Compound, Space group, Case, Theory, Harmonic heat capacity at 298 K by r2SCAN+U [J/(mol K)]
Ra2SrMoO6, C2/m, element: Sr, "r²SCAN+U, harmonic, at constant volume", 209